Task: estimate the DFT (r2SCAN) result for trigonal Ti2C (space group #166).
Answer: convex hull distance ΔE_hull 20 meV/atom, cohesive energy E_c 6.39 eV atom⁻¹, D(E_F) 0.67 per eV per atom, unrenormalised electronic heat capacity coefficient 4.74 mJ/(mol K²) and ρ 4.52 g/cm3

Task: estimate the PBEsol+DMFT result for Mn2Fe3Ni2 intermetallic (space group #107).
Answer: γ_el 67.116 mJ/(mol K²)

Q: What does DFT (r2SCAN) give for Mg4PdPt2 intermetallic (space group #166)?
A: The convex hull distance ΔE_hull is 20 meV/atom, the cohesive energy E_c is 3.96 eV atom⁻¹, the D(E_F) is 0.30 per eV per atom, the unrenormalised electronic heat capacity coefficient is 4.90 mJ/(mol K²), the ρ is 8.07 g/cm3 and the E_form (SOC) is -0.741 eV atom⁻¹.

Q: What does DFT (r2SCAN) give for Y2PdPt3Ga2 intermetallic (space group #156)?
A: The convex hull distance ΔE_hull is 14 meV/atom, the cohesive energy E_c is 5.48 eV atom⁻¹, the D(E_F) is 0.48 per eV per atom, the unrenormalised electronic heat capacity coefficient is 9.12 mJ/(mol K²), the ρ is 11.23 g/cm3 and the E_form (SOC) is -1.069 eV atom⁻¹.